Within r2SCAN, ordered Mg0.75Hg0.25O (Pmn2_1) is found to have an electron effective mass m* of 0.34 m_e.

cubic spinel zinc orthogermanate(111) was studied in r2SCAN, where its surface energy σ equals 1.34 J/m^2.

Within r2SCAN, Fe3Ti (Cmcm) is found to have an unscreened free-electron (Drude) plasma energy of 4.70 eV, a minimum Drude plasma frequency over polarization directions of 4.46 eV, a lowest plasmon frequency of 7.36 eV, a fraction of incident sunlight absorbed by an opaque specimen of 43 %, a T_lum (film thickness 10 nm) of 21 % and a spectral width of the hyperbolic regime of 0.00 eV.

3R-RhAgO2 was studied in SCAN, where its mass density equals 7.95 g/cc.

Within r2SCAN, YbIrSi (Pnma) is found to have a d ln μ/d ln V of the magnetic moment μ of 0.12 and an incompressibility K of 142 GPa.

Within MS2, GaVCo2 (Fm-3m) is found to have a spin moment per Co atom of 0.97 μB and a spin moment per V atom of 0.19 μB.

Ho6WO12 (R-3) was studied in r2SCAN (remark: 4f levels left out), where its computed direct band gap equals 3.44 eV, its computed E_gap with SO coupling equals 3.27 eV and its computed minimum direct band gap with spin-orbit coupling equals 3.32 eV.

AgRhSr6 (P-31c) was studied in r2SCAN, where its rhodium 4d occupation number per atom equals 9.2, its occupied Rh 4d band center relative to the Fermi level equals -1.81 eV, its silver 4d occupation number per atom equals 9.9 and its occupied Ag 4d band center relative to the Fermi level equals -5.20 eV.

Ni3CuAl4 (P4/mmm) was studied in r2SCAN, where its DOS(EF) equals 0.31 per eV per atom.

Within r²SCAN with HSE06 band edges, platinum on the sodium site in PtNa2H6 (Fm-3m) is found to have a transition level ε(2+/+) measured from the VBM of 0.60 eV, a transition level ε(2+/+) measured down from the CBM of 4.00 eV, a transition level ε(+/0) measured from the VBM of 2.30 eV, a donor ionization energy (+/0) of 2.30 eV, an acceptor ionization energy (0/-) of 3.10 eV and a transition level ε(0/-) measured down from the CBM of 1.51 eV.

Within BEEF-vdW, TiCo6Al6 (Immm) (+2% biaxial strain in the (001) plane) is found to have a DOS within ~0.4 eV of EF of 1.013 states/eV per atom, a near-EF spin polarization of -39.67 % and a maximum atom-resolved spin moment of 0.911 μB.

Within r2SCAN, ZnAg3Ca2 (Cm) is found to have an optical absorption per unit volume of a small spherical particle in water between 400 and 700 nm of 28 μm²/μm³ and an optical absorption per unit volume of a small spherical particle in water between 700 and 1350 nm of 4.8 μm²/μm³.